Calculated properties

olivine LiNiAsO4 | r2SCAN | unit-cell volume: 293.4 Å³ | number of atoms in the cell: 28 | volume per atom: 10.48 Å³
Sc4PtAg3 in P4/mmm | MS-B86bl | unit cell volume (8 atoms): 156.1 Å³
Ta2AlC MAX phase in P63/mmc, #194 | r2SCAN | unit-cell volume (8 atoms): 114.1 Å³
NiSe in P42/mmc | r2SCAN | conventional cell volume (Z = 2): 74.08 Å³ | volume per atom: 18.52 Å³
Hf2AsO2Br in P21 | MACE-MPA-0+D3(BJ) (machine-learned potential) | conventional cell volume (12 atoms): 193.9 Å³
NdMg5Pt3 in Amm2, #38 | PBEsol | unit cell volume: 352.4 Å³ | number of atoms in the cell: 18
Cd4BeTe5 in R3m, #160 | PBEsol | unit cell volume (hexagonal axes): 953.1 Å³ | number of formula units Z: 3
InHS in P-1, #2 | r²SCAN+D3(BJ) | cell volume V: 134.3 Å³ | number of formula units Z: 2
NbMoSi4 in P6422 | r2SCAN | unit cell volume: 250.4 Å³ | number of formula units Z: 3
Fe2Co5Ni2Pd3 in C2/m, #12 | PET-OMat-S (machine-learned potential) | cell volume: 294.5 Å³ | number of formula units Z: 2 | volume per atom: 12.27 Å³
Y6As2P3Te in C2/m | r2SCAN | volume of the unit cell (Z = 2): 587.8 Å³
PaCo in Cmcm, #63 | r²SCAN+rVV10 | volume of the conventional unit cell: 144.3 Å³ | number of formula units Z: 4
TaSnSe4 in P-6m2, #187 | rVV10 | unit cell volume (Z = 1): 146.8 Å³
PtAg5 in P-62m, #189 | EAM (force field) | unit cell volume (6 atoms): 98.01 Å³ | volume per atom: 16.34 Å³
LaSc2AlN4 in P2/m, #10 | PBEsol | cell volume V: 101.2 Å³ | number of atoms in the cell: 8
BaS2O7 in Cc, #9 | HSE06 | unit cell volume: 577.6 Å³ | number of atoms in the cell: 40 | volume per atom: 14.44 Å³